HSE06 run on BeAg2I4 (I-42m) finished: cell volume V (Z = 2) = 508.0 Å³
GFN1-xTB (tight binding) run on Ga5P4As (Imm2) finished: cell volume V = 455.2 Å³, number of formula units Z = 2